Computed values

Within HSE06+D3(BJ), InS$_3$Sb (#156) (remark: doubtful: it includes the strain energy of another functional's geometry) is found to have a ΔE$_f$ of -0.6 eV atom⁻¹.

Within HSE06 with spin–orbit coupling, the Ga$_{0.8125}$Al$_{0.1875}$N–Ga$_{0.9375}$In$_{0.0625}$N heterointerface (substrate: GaN(0001)) is found to have a conduction band step from Ga0.8125Al0.1875N to Ga0.9375In0.0625N of -0.386 eV, a theoretical energy gap of Ga0.8125Al0.1875N of 3.572 eV and a theoretical energy gap of Ga0.9375In0.0625N of 2.962 eV.

B$_3$KS$_5$ (#1) (-2.4% axial strain in the [010] direction) was studied in DFT (PBEsol), where its softest optical mode frequency at q = 0 (negative if unstable) equals 68.56 cm-1.

Within HSE06 hybrid DFT, a vacancy on the lithium sublattice in BGeLiO$_4$ (#82) (remark: further charges may be stable) is found to have a transition level ε(0/+) measured from the VBM of 0.60 eV, a donor ionization energy (0/+) of 6.18 eV, an acceptor ionization energy (-/0) of 1.14 eV and a transition level ε(-/0) measured down from the CBM of 5.64 eV.